PET-OMat-S (machine-learned potential) run on MnAl₂Ge (space group #63) finished: cell volume (16 atoms) = 236.8 Å³